r2SCAN run on MnCo2In3 (P4/mmm) finished: magnetization M = 0.89 Bohr magnetons per atom
r²SCAN+rVV10 run on Pd2CrSe6 (C2/m) finished: magnetization M = 0.31 Bohr magnetons per atom
r²SCAN+U+rVV10 run on FeSn2(BO3)2 (C2/m) finished: magnetization M = 0.00 Bohr magnetons per atom
r²SCAN+rVV10 run on AgZnGaTe3 (Cm) finished: magnetization M = 0.00 Bohr magnetons per atom
r2SCAN run on Mn3Si2Te6 (manganese silicon telluride) (P-31c), at 1.5 GPa (remark: not the ground state) finished: magnetization M = 1.27 Bohr magnetons per atom
r²SCAN+rVV10 run on spinel zinc chromite finished: magnetization M = 0.00 Bohr magnetons per atom
r2SCAN run on Ba4HfO6 (R-3c) finished: magnetization M = 0.00 Bohr magnetons per atom
r²SCAN+U run on CoMn2O4 (P41) finished: magnetization M = 0.71 Bohr magnetons per atom; vs experiment: CoMn2O4 (spinel): saturation moment per atom 0.014 μB (4 K)
r²SCAN0 run on LiSiBO4 (I-4) finished: magnetization M = 0.00 Bohr magnetons per atom
r2SCAN run on AgMn4Se8 (F-43m) finished: magnetization M = 1.00 Bohr magnetons per atom
r2SCAN run on Cr5Ta3N4 (P4mm) finished: magnetization M = 0.13 Bohr magnetons per atom
r²SCAN+rVV10 run on W2Te2SeS (P-1) finished: magnetization M = 0.00 Bohr magnetons per atom